{"compound": "BaAl4", "space_group": "I4/mmm", "method": "DFT-r2SCAN", "majority-minus-minority spin polarisation of the current [%]": 0.00, "lowest Drude plasma frequency in any crystal direction [eV]": 2.25, "largest plasma energy ħω_p along any direction [eV]": 4.43, "resistivity–MFP product [10⁻¹⁶ Ω m²]": 26.6, "resistivity × electron MFP, best axis [10⁻¹⁶ Ω m²]": 20.7, "ρλ figure of merit along the least favorable axis [10⁻¹⁶ Ω m²]": 62.6}
{"compound": "SrPdPb", "space_group": "Pnma", "method": "DFT-r2SCAN", "majority-minus-minority spin polarisation of the current [%]": 0.00, "lowest Drude plasma frequency in any crystal direction [eV]": 2.75, "largest plasma energy ħω_p along any direction [eV]": 3.42, "resistivity–MFP product [10⁻¹⁶ Ω m²]": 24.8, "resistivity × electron MFP, best axis [10⁻¹⁶ Ω m²]": 21.4, "ρλ figure of merit along the least favorable axis [10⁻¹⁶ Ω m²]": 33.6}
{"compound": "MgAu3", "space_group": "Pm-3m", "method": "DFT-r2SCAN", "majority-minus-minority spin polarisation of the current [%]": 0.00, "lowest Drude plasma frequency in any crystal direction [eV]": 8.52, "largest plasma energy ħω_p along any direction [eV]": 8.52, "resistivity–MFP product [10⁻¹⁶ Ω m²]": 8.8, "resistivity × electron MFP, best axis [10⁻¹⁶ Ω m²]": 8.8, "ρλ figure of merit along the least favorable axis [10⁻¹⁶ Ω m²]": 8.8}